{"formula": "BiInHfSe", "sg": "Cm", "xc": "r2SCAN+rVV10", "net magnetisation [μB per formula unit]": 0.00}
{"formula": "Ti6AlGe", "sg": "P-6m2", "xc": "r²SCAN", "net magnetisation [μB per formula unit]": 0.00}